Simulation summary

When the (001) face of scheelite LuNbO4 (top layer 2 O, then LuNb) is calculated with r2SCAN, the vertical relaxation of surface oxygen (negative towards the centre of the slab) is -0.06 Å. We ran r2SCAN with HSE06 band edges on an O-site vacancy in ordered Mg0.5Zn0.5O (space group Pmc21, #26) (site 2a at 0 0.16 0.62, in the growth that favours it most) (remark: further charges may be stable) and found that its formation energy E_f of the defect with charge +2 for a Fermi level at the top of the valence band is -2.69 eV, its formation energy E_f of the defect with charge +1 for a Fermi level at the top of the valence band is -0.35 eV and its formation energy E_f of the defect with charge 0 for a Fermi level at the top of the valence band is 1.87 eV. When Au4Sb2Te3 (space group C2/m) is calculated with r2SCAN+rVV10, the plasma frequency is 5.25 eV, the vF,rms is 7.38 ×10⁵ m/s, the ρ·λ is 14.2 ×10⁻¹⁶ Ω m², the minimum plasma frequency is 4.57 eV, the ħω_p (max) is 5.62 eV and the resistivity scaling figure of merit ρλ for the best axis is 12.5 ×10⁻¹⁶ Ω m². We ran r2SCAN+rVV10 with HSE06 band edges on single-layer GaS in contact with TiSe2 (remark: this method failed a lab check: a barrier's change between two contacts, against spectra) and found that its Schottky barrier Φn is 1.84 eV and its Schottky barrier Φp is 1.43 eV. We ran r2SCAN on Dy2O2(SO4) (space group C2/c, #15) and found that its conduction-band effective mass is 1.10 m_0. We ran PBEsol on Cs4TlCl5 (space group I4, #79) and found that its one-third of the trace of the high-frequency dielectric tensor is 2.780, its mean long-wavelength refractive index is 1.667 and its Δn (ne − no) is -0.003. We ran r2SCAN on Mn2Al3Si2 (space group I4/mmm, #139) and found that its bulk modulus B0 is 166 GPa. When antiperovskite Ca3SnO (space group Pm-3m) (+0.75% biaxial strain in the (111) plane) is calculated with rev-vdW-DF2, the lowest zone-centre optic mode frequency (negative when imaginary) is 109.1 cm^-1. When HoZrSb (space group I4/mmm, #139) is calculated with r2SCAN+rVV10, the Bader partial charge averaged over Ho sites is 1.38 e, the Bader partial charge averaged over Zr sites is 0.57 e and the Bader partial charge averaged over Sb sites is -1.94 e. We ran r2SCAN on K2Co3S4 (space group Fmmm) and found that its elastic constant C44 is 5.8 GPa, its elastic constant C55 is 13.4 GPa and its elastic constant C66 is 23.9 GPa. When RbLaBeSe3 (space group Cmcm, #63) is calculated with r2SCAN+rVV10, the magnitude of the La quadrupole coupling constant is 41.7 MHz, the max. NQR freq. (La) is 8.71 MHz, the EFG Vzz (Be) is -0.48 ×10²¹ V/m², the asymmetry parameter η of the Be EFG tensor is 0.37, the magnitude of the Be quadrupole coupling constant is 0.610 MHz and the max. NQR freq. (Be) is 0.312 MHz. When Ca3GaSn3 (space group C2/m, #12) is calculated with r2SCAN, the electronic DOS at the Fermi energy is 0.37 per eV per atom. We ran r2SCAN + spin-orbit coupling on electron carriers in PtGeSe4 (space group C2/m, #12) (remark: The undoped crystal's own electrons and holes change the coefficient by 10 μV/K or more up to 10¹⁸ per cm³ at 600 K and up to 10¹⁹ at 900 K, and the second set's often at heavier doping and lower temperature too. Those values, of which some even have their sign reversed, hang on the gap, and on giving electrons and holes the same relaxation time. r2SCAN usually makes a gap too narrow. HSE06 gives these bands a gap of 0.94 eV) and found that its Seebeck coefficient (1e+18 cm⁻³ doping, 300 K) is -620 uV/K, its Seebeck coefficient (1e+19 cm⁻³ doping, 300 K) is -423 uV/K, its Seebeck coefficient (1e+20 cm⁻³ doping, 300 K) is -234 uV/K and its Seebeck coefficient (1e+21 cm⁻³ doping, 300 K) is -94 uV/K. When C11H13NO3 (space group P21, #4) is calculated with r2SCAN + spin-orbit coupling, the valence-band spin splitting is 0.00 meV and the SOC-induced conduction-band spin splitting is 0.00 meV. We ran r2SCAN+rVV10 on Tl2(SeH)I (space group P21/m) and found that its EFG Vzz (I) is 8.00 ×10²¹ V/m², its asymmetry parameter η of the I EFG tensor is 0.56, its magnitude of the I quadrupole coupling constant is 133 MHz and its max. NQR freq. (I) is 37.9 MHz. We ran r2SCAN on the (10-11) face of CaMg2As2 (space group P-3m1, #164) (top layer Mg, then As, from the bulk band edges) and found that its surface IP is 3.89 eV.